First-principles data

Ti2V2O9 in No. 15 | r2SCAN+U with the gap of HSE06, with independent particles | imaginary refractive index k of the film at 248 nm 1.73 | refractive index n of the film at 248 nm 2.83
GeSiTe3 in No. 2 | r2SCAN+rVV10 with the gap of HSE06, with independent particles | imaginary refractive index k of the film at 248 nm 1.87 | refractive index n of the film at 248 nm 2.70
NiZnSb in F-43m | r2SCAN, with independent particles | imaginary refractive index k of the film at 248 nm 2.52 | refractive index n of the film at 248 nm 1.99